Q: What does PBEsol+DMFT give for ordered TiGa0.5Al1.5 in Cmmm?
A: The Sommerfeld coefficient γ is 3.297 mJ/(mol K²).

Task: estimate the DFT (r2SCAN) result for Ga4MgPd2Sr in R-3m.
Answer: energy above the convex hull 104 meV atom⁻¹, cohesive energy 3.41 eV per atom, total DOS at the Fermi energy 0.36 per eV per atom, band-structure Sommerfeld coefficient γ_band 6.80 mJ/(mol K²) and mass per unit volume 6.35 g/cm^3

Q: What does DFT (r2SCAN) give for YRuB4 in Pbam?
A: The energy above the convex hull is 0.0 meV atom⁻¹, the cohesive energy is 6.55 eV per atom, the total DOS at the Fermi energy is 0.13 per eV per atom, the band-structure Sommerfeld coefficient γ_band is 1.92 mJ/(mol K²) and the mass per unit volume is 6.37 g/cm^3.

Q: What does DFT (r2SCAN) give for AgF6MgRu in P-31c?
A: The lattice vibrational entropy at 50 K is 27.0 J/(mol K), the lattice vibrational entropy at 100 K is 75.6 J/(mol K), the lattice vibrational entropy at 200 K is 164.7 J/(mol K), the lattice vibrational entropy at 298 K is 235.8 J/(mol K), the lattice vibrational entropy at 600 K is 378.9 J/(mol K) and the lattice vibrational entropy at 1000 K is 490.5 J/(mol K).